DFT results

r2SCAN gives SrCaSn [Pnma] a net magnetic moment per formula unit of 0.00 μB.